Simulation summary

| Formula | Space group | System | Theory | Result |
|---|---|---|---|---|
| AuGe2S2 | C2/m | - | r2SCAN+rVV10 | ε2 at 3 eV excluding the intraband (Drude) term 9.9; ε2 at 5 eV excluding the intraband (Drude) term 8.7 |
| TiGeTe6 | C2/m | N on Te's site, site 4i at 0.37 0 0.54 | HSE06 | (0/-) charge transition level above the VBM 0.00 eV; (0/-) charge transition level below the CBM 0.56 eV |